compound & method & Sommerfeld coefficient [mJ/(mol K²)] \\
\hline
CePd2Ga (Pnma, YPd2Si type, in the antiferromagnetic state) & experiment & 63 \\
Hg (β) & experiment & 1.4 \\